SevenNet-l3i5 (machine-learned potential) run on PtLiSi [F-43m] finished: unit cell volume = 188.0 Å³, number of formula units Z = 4
r2SCAN+rVV10 run on Cs2InBTe5 [Pc, no. 7] finished: unit cell volume = 726.7 Å³, number of formula units Z = 2
LDA run on Sr4SbAs [Cmcm, no. 63] finished: unit-cell volume = 776.3 Å³, number of atoms in the cell = 24, volume per atom = 32.35 Å³
r2SCAN+U run on Sr2FeTiO6 [P4/mmm, no. 123] finished: cell volume V (10 atoms) = 116.9 Å³, volume per atom = 11.69 Å³
r²SCAN run on ZnCo2O4 [Fd-3m] finished: volume of the conventional unit cell (Z = 8) = 523.6 Å³
GGA-PBEsol run on CoPtAl6 [P-6m2] finished: volume of the conventional unit cell = 119.1 Å³, number of atoms in the cell = 8
GGA-PBE run on Ag2P [P6/mmm] finished: unit cell volume = 53.53 Å³, number of formula units Z = 1
LDA run on HfTiCu4In2 [P4/mmm, no. 123] finished: unit cell volume = 116.7 Å³, number of formula units Z = 1
PET-OMat-S (machine-learned potential) run on MgPd3Ag2 [P-3m1, no. 164] finished: unit cell volume (Z = 1) = 98.15 Å³
PET-MAD-S 1.6 (machine-learned potential) run on double perovskite Cs2NaBiI6 finished: unit cell volume = 1873 Å³, number of atoms in the cell = 40
PET-OMAD-S (machine-learned potential) run on BAl4AsSb4 [Imm2] finished: unit-cell volume (20 atoms) = 507.5 Å³, volume per atom = 25.38 Å³
r²SCAN run on Ga3AlSbP3 [Pm] finished: conventional cell volume = 178.1 Å³, number of formula units Z = 1